Simulation summary

According to r2SCAN+rVV10, Fd-3m YPt2(100) on Fm-3m BaO(100) (remark: this method failed a lab check: work of separation) has a work of separation of 1.50 J/m².